Simulation summary

compound  space group  method  pressure derivative of the band gap [meV/GPa]  calculated ∂E_g/∂(ln V) [eV]  calculated hydrostatic deformation potential of the lowest direct gap (dE/d ln V) [eV]  bulk modulus [GPa]
CsNi2S3  P-3m1  DFT (r2SCAN)  23.3  -0.72  -1.30  31.0